Compound & Method & Unrelaxed work of separation [J/m²] & Spacing [Å] & Work function of the contact [eV] & Change of vacuum level on adding the sheet [eV] \\
\hline
nickel monoaluminide (110)–zirconium diselenide monolayer interface & r2SCAN+rVV10 & 0.689 & 2.46 & 4.89 & 0.0528 \\